First-principles data

Within DFT (r2SCAN), TmCuW2O8 (P2/c, #13) is found to have a unit cell volume of 286.3 Å³ and a number of atoms in the cell of 24. Within DFT-PBEsol, TaNb2P3 (Amm2, #38) is found to have a unit cell volume of 186.5 Å³, a number of atoms in the cell of 12 and a volume per atom of 15.54 Å³. Within DFT (r2SCAN), LaNi5Si2P (Cmcm) is found to have a unit cell volume (36 atoms) of 494.3 Å³ and a volume per atom of 13.73 Å³. Te2S3 (P1, #1) was studied in r²SCAN+rVV10, where its conventional cell volume equals 2383 Å³, its number of formula units Z equals 16 and its volume per atom equals 29.79 Å³. ZrTiO4 (P-4m2) was studied in SevenNet-l3i5 (machine-learned potential), where its unit cell volume (6 atoms) equals 65.60 Å³. SiO2 (silicon dioxide) (Pna21, #33) was studied in rigid-ion Morse (force field) (remark: doubtful), where its unit cell volume equals 181.6 Å³ and its number of atoms in the cell equals 12. B3S3Cl3 (P63/m, #176) was studied in optB86b-vdW, where its unit cell volume (18 atoms) equals 438.7 Å³. RuTa2S2 (I4/mmm, #139) was studied in DFT-PBE, where its conventional cell volume equals 152.7 Å³ and its number of formula units Z equals 2. Within DFT (r2SCAN), Ca2Pd2As (Immm, #71) is found to have a conventional cell volume of 208.6 Å³ and a number of formula units Z of 2. Ag7In (Fm-3m, #225) was studied in r²SCAN+rVV10, where its cell volume equals 558.1 Å³ and its number of atoms in the cell equals 32. Mg3Ti4Al (P4/mmm, #123) was studied in rSCAN, where its unit cell volume (Z = 1) equals 143.4 Å³. UNi2Sn (Fm-3m) was studied in CHGNet 0.3.0 (machine-learned potential), where its unit cell volume (16 atoms) equals 270.4 Å³ and its volume per atom equals 16.90 Å³. YZnPO (P4/nmm, #129) was studied in hybrid DFT (HSE06), where its conventional cell volume (Z = 2) equals 131.2 Å³. Zr2MnGe2 (P4/mbm) was studied in DFT (r2SCAN), where its volume of the conventional unit cell equals 180.1 Å³, its number of atoms in the cell equals 10 and its volume per atom equals 18.01 Å³. HfTi2P4 (Immm, #71) was studied in SCAN+rVV10, where its volume of the conventional unit cell (14 atoms) equals 215.3 Å³. Within DFT (r2SCAN), Cu2HgGeSe2Te2 (P1, #1) is found to have a unit cell volume (16 atoms) of 414.7 Å³.